Hf4AgIn (Cmmm) was studied in r2SCAN, where its mean Bader charge (Hf) equals 0.54 e, its mean Bader charge (Ag) equals -1.06 e and its mean Bader charge (In) equals -0.74 e.
SrAuSb (P-6m2) was studied in HSE06, where its calculated band gap with spin-orbit coupling equals 0.00 eV.
Within PBEsol, SnPbGe2Si8 (P1) ((010) plane strained biaxially by +2.4%) is found to have a lowest optical phonon at the zone centre (negative if imaginary) of 56.89 cm⁻¹.
C18H14O2S2 (P-1) was studied in r2SCAN+rVV10, where its mean Bader basin volume (C) equals 10.6 Å³, its mean Bader basin volume (H) equals 6.2 Å³, its mean Bader basin volume (O) equals 19.2 Å³ and its mean Bader basin volume (S) equals 23.7 Å³.
Within r2SCAN+rVV10, PtC4O2N2H10Cl2 (P-1) is found to have a cohesive energy with spin-orbit coupling of 4.00 eV/atom.
MgMnTi2O6 (R3) was studied in r2SCAN+U, where its calculated band gap equals 2.56 eV.
A native sulfur interstitial (S_{i}) in chalcopyrite AgAlS2 (I-42d) was studied in HSE06, where its transition level above valence band (+1/0) equals 0.38 eV, its transition level below conduction band (+1/0) equals 2.78 eV, its transition level above valence band (0/-2) equals 2.49 eV and its transition level below conduction band (0/-2) equals 0.66 eV.
rhombohedral PdCoO2(01-15) deposited on α-MoB(001) was studied in r2SCAN+rVV10, where its work of separation equals 2.81 J/m², its shortest distance across equals 1.42 Å and its contact potential equals -0.476 eV.
CuSnSb (I4mm) was studied in LDA, where its density of states within about 0.2 eV of the Fermi level equals 0.432 states/eV per atom and its mean Fermi velocity equals 8.713 10⁵ m/s.
Rb2CaMnBr6 (R-3) was studied in r2SCAN+U+rVV10, where its mean Bader charge (Rb) equals 0.87 e, its mean Bader charge (Ca) equals 1.55 e, its mean Bader charge (Mn) equals 1.38 e and its mean Bader charge (Br) equals -0.78 e.
Within r2SCAN, Y2S2Te (Immm) is found to have a calculated band gap of 2.23 eV.
HfTi2 (P6/mmm) was studied in r2SCAN, where its density equals 7.94 g/cm³, its energy above competing phases equals -19 meV/atom, its cohesive energy equals 5.28 eV/atom and its states at Fermi level equals 0.57 per eV per atom.
BaPd5Au7 (Imm2) was studied in r2SCAN, where its states at the Fermi level per eV per atom of its element (Ba 5d) equals 0.19, its states at the Fermi level per eV per atom of its element (Pd 4d) equals 0.56 and its states at the Fermi level per eV per atom of its element (Au 5d) equals 0.10.
Within r2SCAN, ZrNiCu (I4mm) is found to have a calculated band gap of 0.00 eV.
BaLaNbO5 (P4/nmm) was studied in r2SCAN, where its volume equals 16.6 Å³ per atom.
KNaBe2F6 (C2/c) was studied in r2SCAN, where its mean Bader charge (K) equals 0.91 e, its mean Bader charge (Na) equals 0.91 e, its mean Bader charge (Be) equals 1.78 e and its mean Bader charge (F) equals -0.90 e.
the β-Al0.25Ga1.75O3/β-AlIn0.25Ga0.75O3 heterojunction on a (010) β-Ga2O3 substrate was studied in a dielectric-dependent hybrid + spin-orbit coupling (remark: this method failed a lab check: barrier for holes), where its hole barrier from the first layer into the second equals 0.132 eV.
MnPtS4 (C2/m) was studied in HSE06, where its electronic permittivity equals 13.3, its refractive index equals 3.65, its birefringence equals 1.431, its reflectance below the gap equals 0.325 and its electronic polarisability equals 21.7 Å³ per formula unit.
AgCuSc2O4 (P-6m2) (at 300 K) was studied in r2SCAN, where its lattice thermal conductivity (a) equals 18 W/(m K), its lattice thermal conductivity (b) equals 18 W/(m K) and its lattice thermal conductivity (c) equals 26 W/(m K).
AlAs0.375P0.625/GaAs0.375P0.625 on AlP(001) was studied in HSE06 + spin-orbit coupling, where its electron barrier from the first layer into the second equals 0.581 eV, its hole barrier from the first layer into the second equals -0.585 eV, its calculated first layer's gap equals 1.95 eV and its calculated second layer's gap equals 1.95 eV.
Within r2SCAN, CaAg10Al2 (Fmmm) is found to have a nearest neighbours (Ag–Al) of 2.69 Å, a nearest neighbours (Ag–Ag) of 2.70 Å and a nearest neighbours (Ca–Ag) of 3.28 Å.
Within HSE06, TbAgSe2 (I4_1md) is found to have a undoped Seebeck coefficient (900 K) of -121 μV/K.
Within r2SCAN+rVV10, PtSe4 (P2_1/c) is found to have a plasma frequency of 1.61 eV, a rms Fermi velocity of 3.35 ×10⁵ m/s, a resistivity times mean free path of 66.3 ×10⁻¹⁶ Ω m², a lowest plasma frequency of 1.39 eV, a highest plasma frequency of 1.71 eV and a resistivity times mean free path along best axis of 59.5 ×10⁻¹⁶ Ω m².
Within SOGGA, Ti2Ta2CoAl7 (Imm2) ((001) plane strained biaxially by -1%) is found to have a magnetic moment of 0.04 μB per atom.